When Yb2SbH in P4/nmm, no. 129 is calculated with r²SCAN+rVV10, the volume of the unit cell (Z = 2) is 169.2 Å³.
We ran r²SCAN+rVV10 on Cs3NaPt2Te6 in C2/m, no. 12 and found that its unit cell volume (24 atoms) is 812.6 Å³ and its volume per atom is 33.86 Å³.
When ZnTl2 in I4/mcm, no. 140 is calculated with HSE12s+SOC, the unit cell volume is 300.6 Å³ and the number of atoms in the cell is 12.
We ran PBEsol on HgInAsS in R3m, no. 160 and found that its unit cell volume (hexagonal axes) is 323.6 Å³ and its number of formula units Z is 3.
When Au3Cu in Pm-3m, no. 221 is calculated with MS0, the conventional cell volume is 61.79 Å³, the number of atoms in the cell is 4 and the volume per atom is 15.45 Å³.
We ran r2SCAN on LaPdSe in P4/nmm and found that its conventional cell volume (6 atoms) is 147.1 Å³.
When Bi2Te3 in R-3m, no. 166 is calculated with GFN1-xTB (tight binding), the cell volume (hexagonal axes) is 453.4 Å³ and the number of atoms in the cell is 15.
We ran PBEsol on LiAuAsCl in Pmmn and found that its cell volume V is 157.6 Å³, its number of atoms in the cell is 8 and its volume per atom is 19.70 Å³.
When BaLuPd2P2 in C2/m, no. 12 is calculated with MACE-MPA-0 (machine-learned potential), the volume of the conventional unit cell (12 atoms) is 254.1 Å³.
We ran r2SCAN on Cs2AgAuCl5F in Fmm2, no. 42 and found that its unit cell volume (40 atoms) is 1129 Å³.
When Mg2FeNi3O8 in R-3m, no. 166 is calculated with PBE+U, the conventional cell volume (hexagonal axes, 42 atoms) is 445.2 Å³ and the volume per atom is 10.60 Å³.
When Pt is calculated with LDA, the cell volume is 58.67 Å³ and the number of atoms in the cell is 4.